r²SCAN+rVV10 predicts that MgTe (space group P6$_3$/m, No. 176) (T = 300 K) has a frequency below which heat is carried (50%) of 28 cm-1 and a frequency below which heat is carried (90%) of 95 cm-1.
r²SCAN+U gives BaCo$_2$(AsO$_4$)$_2$ (space group R-3, No. 148) (T = 600 K) a frequency below which heat is carried (50%) of 55 cm-1 and a frequency below which heat is carried (90%) of 237 cm-1.
r2SCAN predicts that LiGeBO$_4$ (space group I-4, No. 82) (T = 300 K) has a frequency below which heat is carried (50%) of 86 cm-1 and a frequency below which heat is carried (90%) of 168 cm-1.
r2SCAN gives Gd$_2$Si$_2$O$_7$ (space group P2$_1$/c, No. 14) (T = 600 K) a frequency below which heat is carried (50%) of 59 cm-1 and a frequency below which heat is carried (90%) of 386 cm-1.
r2SCAN gives Mg3RuO6 (space group R-3) (at 300 K) a frequency below which heat is carried (50%) of 75 cm-1 and a frequency below which heat is carried (90%) of 242 cm-1.
r2SCAN gives Zr5Ge3 (space group P63/mcm) (at 300 K) a frequency below which heat is carried (50%) of 80 cm-1 and a frequency below which heat is carried (90%) of 180 cm-1.
r²SCAN+U gives Cu$_2$NiO$_3$ (space group Pmmn, No. 59) (T = 600 K) a frequency below which heat is carried (50%) of 62 cm-1 and a frequency below which heat is carried (90%) of 218 cm-1.
r2SCAN gives Rb$_3$BiO$_3$ (space group P2$_1$3, No. 198) (T = 300 K) a frequency below which heat is carried (50%) of 22 cm-1 and a frequency below which heat is carried (90%) of 52 cm-1.
r2SCAN gives Ba$_3$Si$_4$P$_6$ (space group P2$_1$/m, No. 11) (T = 600 K) a frequency below which heat is carried (50%) of 52 cm-1 and a frequency below which heat is carried (90%) of 398 cm-1.
r2SCAN gives BaSnF6 (barium hexafluorostannate) (space group R-3) (temp. 300 K) a frequency below which heat is carried (50%) of 62 cm-1 and a frequency below which heat is carried (90%) of 234 cm-1.
r2SCAN gives Cu$_2$Cr$_3$TiS$_8$ (space group R-3m, No. 166) (T = 300 K) a frequency below which heat is carried (50%) of 43 cm-1 and a frequency below which heat is carried (90%) of 112 cm-1.
r2SCAN predicts that RbIn(SeO$_3$)$_2$ (space group Pnma, No. 62) (T = 300 K) has a frequency below which heat is carried (50%) of 41 cm-1 and a frequency below which heat is carried (90%) of 138 cm-1.
r2SCAN predicts that grossite CaAl$_4$O$_7$ (T = 300 K) has a frequency below which heat is carried (50%) of 80 cm-1 and a frequency below which heat is carried (90%) of 331 cm-1.
r²SCAN+rVV10 gives La$_4$N$_2$Te$_2$S (space group C2/m, No. 12) (T = 600 K) a frequency below which heat is carried (50%) of 55 cm-1 and a frequency below which heat is carried (90%) of 334 cm-1.
r2SCAN predicts that Sr$_3$CdIrO$_6$ (space group R-3c, No. 167) (T = 300 K) has a frequency below which heat is carried (50%) of 58 cm-1 and a frequency below which heat is carried (90%) of 165 cm-1.
r2SCAN gives In$_2$SnO$_5$ (space group Pnma, No. 62) (T = 300 K) a frequency below which heat is carried (50%) of 45 cm-1 and a frequency below which heat is carried (90%) of 218 cm-1.
r2SCAN gives X1-Lu$_2$SiO$_5$ (T = 600 K) a frequency below which heat is carried (50%) of 51 cm-1 and a frequency below which heat is carried (90%) of 249 cm-1.
r²SCAN+U predicts that O3-NaCrO$_2$ (space group R-3m, No. 166) (T = 300 K) has a frequency below which heat is carried (50%) of 155 cm-1 and a frequency below which heat is carried (90%) of 305 cm-1.
r2SCAN gives ZnAlON (space group Pca2$_1$, No. 29) (T = 600 K) a frequency below which heat is carried (50%) of 94 cm-1 and a frequency below which heat is carried (90%) of 325 cm-1.
r2SCAN predicts that CdBeS$_2$ (space group Pmc2$_1$, No. 26) (T = 300 K) has a frequency below which heat is carried (50%) of 42 cm-1 and a frequency below which heat is carried (90%) of 163 cm-1.
r²SCAN+rVV10 gives BaIn2P2 (space group P21/m) (at 600 K) a frequency below which heat is carried (50%) of 42 cm-1 and a frequency below which heat is carried (90%) of 100 cm-1.
r2SCAN predicts that BaMg$_2$V$_2$O$_8$ (space group I4$_1$/acd, No. 142) (T = 600 K) has a frequency below which heat is carried (50%) of 55 cm-1 and a frequency below which heat is carried (90%) of 282 cm-1.
r2SCAN gives orthorhombic AgInS$_2$ (T = 300 K) a frequency below which heat is carried (50%) of 23 cm-1 and a frequency below which heat is carried (90%) of 85 cm-1.
r²SCAN+U predicts that ZnFeAlO$_4$ (space group Imma, No. 74) (T = 300 K) has a frequency below which heat is carried (50%) of 78 cm-1 and a frequency below which heat is carried (90%) of 220 cm-1.
r2SCAN predicts that diaspore (AlO(OH)) (space group Pnma) (at 600 K) has a frequency below which heat is carried (50%) of 199 cm-1 and a frequency below which heat is carried (90%) of 453 cm-1.
r2SCAN gives Ca$_2$PbSi$_3$O$_9$ (space group P-1, No. 2) (T = 300 K) a frequency below which heat is carried (50%) of 42 cm-1 and a frequency below which heat is carried (90%) of 239 cm-1.
r2SCAN gives Ca$_3$PN (space group Pnma, No. 62) (T = 600 K) a frequency below which heat is carried (50%) of 68 cm-1 and a frequency below which heat is carried (90%) of 364 cm-1.
r2SCAN predicts that Co(IO3)2 (space group P21) (at 600 K) has a frequency below which heat is carried (50%) of 41 cm-1 and a frequency below which heat is carried (90%) of 108 cm-1.
r2SCAN predicts that xenotime YPO$_4$ (T = 300 K) has a frequency below which heat is carried (50%) of 89 cm-1 and a frequency below which heat is carried (90%) of 218 cm-1.
r²SCAN+rVV10 predicts that CrMoSe$_2$S$_2$ (space group P-6m2, No. 187) (T = 300 K) has a frequency below which heat is carried (50%) of 90 cm-1 and a frequency below which heat is carried (90%) of 151 cm-1.
r2SCAN gives AgCuHgSiS$_4$ (space group I-4, No. 82) (T = 300 K) a frequency below which heat is carried (50%) of 25 cm-1 and a frequency below which heat is carried (90%) of 92 cm-1.
r2SCAN predicts that ZnPdF$_6$ (space group R-3, No. 148) (T = 600 K) has a frequency below which heat is carried (50%) of 62 cm-1 and a frequency below which heat is carried (90%) of 130 cm-1.